Formula, Symmetry, Theory, Result
ClF3Li4, #221, DFT (LDA), volume of the conventional unit cell (8 atoms) 79.89 Å³
beta-cobalt, -, DFT-r2SCAN, volume of the conventional unit cell (4 atoms) 43.37 Å³
Co3Ni3Pt2, #166, DFT-PBE, volume of the conventional unit cell (hexagonal axes) 294.2 Å³; number of formula units Z 3
half-Heusler AuMgSn, -, DFT-PBEsol, volume of the conventional unit cell 269.3 Å³; number of atoms in the cell 12
Pb3S2Se, #15, PET-MAD-S 1.6 (machine-learned potential), volume of the conventional unit cell (Z = 4) 664.3 Å³; volume per atom 27.68 Å³
Ni2Si2Y, #139, MACE-MPA-0 (machine-learned potential), volume of the conventional unit cell (10 atoms) 152.2 Å³
ordered BeSe0.5S0.5, #31, r2SCAN+rVV10, volume of the conventional unit cell 125.2 Å³; number of atoms in the cell 8
AlSb (aluminum antimonide), #205, DFT (LDA), volume of the conventional unit cell (16 atoms) 413.9 Å³
Al2As2GaSb, #156, DFT-PBEsol, volume of the conventional unit cell 149.4 Å³; number of formula units Z 1
KLi2PSe4, #121, r2SCAN+rVV10, volume of the conventional unit cell 388.6 Å³; number of formula units Z 2
Pb2SnSe3, Immm, DFT-r2SCAN, volume of the conventional unit cell (Z = 2) 345.2 Å³
H7KRhTl, #8, DFT-r2SCAN, volume of the conventional unit cell 288.6 Å³; number of formula units Z 2
Al4MgO8Pb, #216, MACE-MPA-0 (machine-learned potential), volume of the conventional unit cell (56 atoms) 616.9 Å³; volume per atom 11.02 Å³
Nb3Pt2, #139, DFT-r2SCAN, volume of the conventional unit cell 166.1 Å³; number of atoms in the cell 10; volume per atom 16.61 Å³
NiZnInSb, P3m1, DFT-PBE, volume of the conventional unit cell (4 atoms) 79.21 Å³
Pd3Au5, Cmmm, PET-OMAD-S (machine-learned potential), volume of the conventional unit cell (16 atoms) 255.5 Å³
Ba2CuO4Pd, #38, r2SCAN+rVV10, volume of the conventional unit cell 266.2 Å³; number of formula units Z 2; volume per atom 16.64 Å³
C2CrTa, #123, DFT-PBEsol, volume of the conventional unit cell (4 atoms) 39.96 Å³
Ti3InB, Pm-3m, DFT-r2SCAN, volume of the conventional unit cell (Z = 1) 80.65 Å³
CaCo2Si3, #191, DFT-PBE, volume of the conventional unit cell (18 atoms) 253.6 Å³
D019 InTi3, -, DFT-r2SCAN, volume of the conventional unit cell 143.8 Å³; number of atoms in the cell 8; volume per atom 17.98 Å³
AuCsO8S2, #2, MACE-MPA-0 (machine-learned potential), volume of the conventional unit cell (Z = 1) 211.2 Å³
Al2GaIn2N5, #44, PET-MAD-S 1.6+D3(BJ) (machine-learned potential), volume of the conventional unit cell (20 atoms) 247.6 Å³
AlB2InN4, #121, DFT-HSE06, volume of the conventional unit cell 142.8 Å³; number of formula units Z 2; volume per atom 8.927 Å³
AuBiCs3Rb2Sb, #160, DFT-r2SCAN, "volume of the conventional unit cell (hexagonal axes, 24 atoms) 1067 Å³"
CaErPr2Zn2, #123, DFT-r2SCAN, volume of the conventional unit cell (6 atoms) 172.7 Å³
CdHg2MgSe4, #6, DFT-HSE06, volume of the conventional unit cell 228.5 Å³; number of formula units Z 1
Mg3Au2Zn2, Cmmm, PET-MAD-S 1.6 (machine-learned potential), volume of the conventional unit cell (14 atoms) 239.4 Å³
Co2Pt, #164, DFT-PBEsol, volume of the conventional unit cell (3 atoms) 36.84 Å³
BaCl3Cs, #198, DFT-PBE, volume of the conventional unit cell (Z = 4) 877.0 Å³
CuMg3S2Te2, #5, DFT-PBEsol, volume of the conventional unit cell 407.5 Å³; number of atoms in the cell 16
SSe2TeZn4, #121, PET-MAD-S 1.6 (machine-learned potential), volume of the conventional unit cell 371.7 Å³; number of formula units Z 2; volume per atom 23.23 Å³